Computed values

[PBEsol+DMFT] Sr3NiO (space group Pm-3m): Sommerfeld coefficient γ = 14.235 mJ/(mol K²)
[PBEsol+DMFT] IrRhCoAl3 (space group P4mm), (110) face, 8.3 Å slab: Sommerfeld coefficient γ = 11.214 mJ/(mol K²)
[PBEsol+DMFT] MoTlOF2 (space group Imma), C2/m-type ordering: Sommerfeld coefficient γ = 17.115 mJ/(mol K²)
[r2SCAN, harmonic] LuGaO3 (space group P63cm): first phonon band gap edge ratio from r2SCAN (upper/lower, 1 when there is no gap) = 1.01, DFT-r2SCAN zero point energy = 64.6 meV per atom, r²SCAN-calculated S_vib at 298 K = 97.0 J/(mol K)
[DFT-r2SCAN] CaIr3Si2 (space group Imma): hull distance = 27 meV per atom, cohesion energy = 6.35 eV atom⁻¹, DOS at the Fermi level = 0.30 per eV per atom, Sommerfeld constant without mass enhancement = 4.26 mJ/(mol K²), mass density = 11.59 g/cm3, formation energy with SOC = -0.857 eV atom⁻¹
[DFT-r2SCAN] BaCr2As2 (space group I4/mmm): CV at 50 K = 45.5 J/(mol K), CV at 100 K = 85.0 J/(mol K), CV at 200 K = 111.5 J/(mol K), CV at 298 K = 118.5 J/(mol K), CV at 600 K = 123.0 J/(mol K), CV at 1000 K = 124.0 J/(mol K)
[PBEsol+DMFT] WCo3 (space group P4/mmm): Sommerfeld coefficient γ = 42.36 mJ/(mol K²)
[a learned potential, harmonic, at constant volume, without any electrons' part, on a structure that the potential relaxed and DFT didn't] OsSi (space group Pm-3m): MLIP harmonic CV(298 K) = 44.2 J/(mol K)
[DFT-r2SCAN] Y2GaSi (space group P21/m): hull distance = 0.0 meV per atom, cohesion energy = 4.79 eV atom⁻¹, DOS at the Fermi level = 0.37 per eV per atom, Sommerfeld constant without mass enhancement = 3.48 mJ/(mol K²), mass density = 5.02 g/cm3
[r2SCAN, harmonic, at constant volume] LuTaP2 (space group P63/mmc): Cv (r2SCAN, harmonic, T = 298 K) = 88.4 J/(mol K)
[DFT-r2SCAN] GdFe2B2 (space group I4/mmm): cohesion energy = 5.45 eV atom⁻¹, DOS at the Fermi level = 0.33 per eV per atom, Sommerfeld constant without mass enhancement = 3.85 mJ/(mol K²), mass density = 7.85 g/cm3
[PBEsol+DMFT] CoSeBr (space group Pmmn): Sommerfeld coefficient γ = 3.597 mJ/(mol K²)
[DFT-r2SCAN] NbNi4Pt (space group F-43m): hull distance = 0.0 meV per atom, cohesion energy = 5.48 eV atom⁻¹, DOS at the Fermi level = 0.51 per eV per atom, Sommerfeld constant without mass enhancement = 7.26 mJ/(mol K²), mass density = 11.9 g/cm3, formation energy with SOC = -0.358 eV atom⁻¹
[DFT-r2SCAN] WPt2 (space group I4/mmm): hull distance = 52 meV per atom, cohesion energy = 6.74 eV atom⁻¹, DOS at the Fermi level = 0.61 per eV per atom, Sommerfeld constant without mass enhancement = 4.32 mJ/(mol K²), mass density = 20.72 g/cm3, formation energy with SOC = -0.271 eV atom⁻¹
[DFT-r2SCAN] Zr4ZnC3 (space group P63/mmc): hull distance = 51 meV per atom, cohesion energy = 6.70 eV atom⁻¹, DOS at the Fermi level = 0.32 per eV per atom, Sommerfeld constant without mass enhancement = 6.00 mJ/(mol K²), mass density = 6.40 g/cm3
[r2SCAN+rVV10] La5Al4Br4 (space group I4/mcm): hull distance = 0.0 meV per atom, cohesion energy = 4.51 eV atom⁻¹, DOS at the Fermi level = 0.48 per eV per atom, Sommerfeld constant without mass enhancement = 14.7 mJ/(mol K²), mass density = 5.39 g/cm3